[r2SCAN meta-GGA] Li3Cl2At (Imm2), -1.2% biaxial strain in the (001) plane: first-shell Li bond distance (max.) = 2.415 Å, ε⊥ (normal to the (001) plane) = 2.188 %